DFT results

Q: What does r2SCAN give for the (0 1 1) facet of lanthanum zirconium sulfide (La$_{2}$ZrS$_{5}$) [Pnma] (La-terminated, with S beneath, from the bulk band edges)?
A: The surface ionization energy is 4.40 eV.

Task: estimate the r²SCAN+rVV10 result for the (1 0 0) facet of stibnite-type Bi$_{2}$S$_{3}$ (S-terminated, with Bi beneath, from the bulk band edges).
Answer: surface ionization energy 5.78 eV